Computed values

Pb3STe2 (space group Cmcm) by optB86b-vdW (remark: doubtful: it includes the strain energy of another functional's geometry) => ΔE relative to the I4/mmm configuration -3.313 meV atom⁻¹